Computed values

* orthorhombic ordered Ta0.5Nb0.5N (Pmm2, no. 25), SL with (m, n) = (2, 2): DFT-r2SCAN Nb–neighbour distance averaged over the 3 closest atoms 2.129 angstrom